Calculated properties

Q: What does DFT (r2SCAN) give for BaZn$_3$Sn$_3$ (R$\bar{3}$m)?
A: The Fermi-level DOS including spin-orbit effects is 0.36 per eV per atom.

Q: What does DFT (r2SCAN) give for NdHg (Pm-3m)?
A: The real part of the dielectric constant at a wavelength of 633 nm is -2.8 and the absorptive part ε$_2$ of the complex permittivity for 633 nm light is 17.